## Al2PdRh (Fm-3m, No. 225)
DFT-r2SCAN results
total magnetic moment: 0.00 μB per formula unit

## CrFeSe2 (P-4m2, No. 115)
DFT (LDA) results
remark: not the ground state
total magnetic moment: 2.56 μB per formula unit

## B2NiTi2 (Cmmm, No. 65)
DFT-r2SCAN results
remark: the magnetic order is undecided
total magnetic moment: 0.00 μB per formula unit

## Pt5SiTl (P4/mmm, No. 123)
DFT-r2SCAN results
total magnetic moment: 0.00 μB per formula unit

## GaInO6Zn3 (R3m, No. 160)
DFT-r2SCAN results
total magnetic moment: 0.00 μB per formula unit

## As2BaGa2O9 (C2, No. 5)
r2SCAN+U results
total magnetic moment: 0.00 μB per formula unit

## Ba2InHfO6 (Fm-3m)
DFT-r2SCAN results
total magnetic moment: 1.0 μB per formula unit

## Ag4BaCu3F12 (Im-3, No. 204)
DFT-r2SCAN results
total magnetic moment: 3.0 μB per formula unit

## In3Ni6RbSb2 (P-3m1, No. 164)
DFT-PBEsol results
total magnetic moment: 0.00 μB per formula unit

## TaGa3 (I4/mmm)
DFT-r2SCAN results
total magnetic moment: 0.00 μB per formula unit

## Cu2O4Sn (Fd-3m, No. 227)
DFT (LDA) results
total magnetic moment: 0.00 μB per formula unit

## AgCuF6Rb (C2/c, No. 15)
DFT-r2SCAN results
total magnetic moment: 0.00 μB per formula unit